At the PBE level, Mo₂WNb₂ (Fmm2) shows a unit-cell volume (Z = 4) of 334.1 Å³.
According to vdW-DF-cx, palladium(II) disulfate (PdS₂O₇) (I4/m) has a unit-cell volume (Z = 8) of 1222 Å³.
At the r2SCAN+rVV10 level, GaBiSe₃ (Cm) shows a unit-cell volume of 564.4 Å³ and a number of formula units Z of 4.
At the optPBE-vdW level, Sn₂Ti (I4/mcm) shows a unit-cell volume of 278.1 Å³ and a number of atoms in the cell of 12.
At the r2SCAN+rVV10 level, SrS₅O₁₆ (P1) shows a unit-cell volume (Z = 1) of 314.8 Å³.
According to PET-OMat-S (machine-learned potential), Pd₂CoHf₃Ge₃ (Amm2) has a unit-cell volume of 297.0 Å³, a number of formula units Z of 2 and a volume per atom of 16.50 Å³.
According to MACE-MPA-0 (machine-learned potential), MnP-type PtGe (Pnma) has a unit-cell volume (Z = 4) of 134.2 Å³.
At the r2SCAN level, AlY₈ (I4/mmm) shows a unit-cell volume (Z = 2) of 560.2 Å³.
According to r2SCAN+rVV10, Th₄PSe₄ (C2/m) has a unit-cell volume (Z = 2) of 508.0 Å³.
According to r2SCAN, NaNbSeS (P63mc) has a unit-cell volume (8 atoms) of 153.0 Å³ and a volume per atom of 19.12 Å³.
At the r2SCAN+rVV10 level, La3GaO (Pm-3m) shows a unit-cell volume (Z = 1) of 124.0 Å³ and a volume per atom of 24.80 Å³.
At the PBE level, tungsten(VI) sulfide (WS₃) (Pm-3m) shows a unit-cell volume of 102.6 Å³ and a number of formula units Z of 1.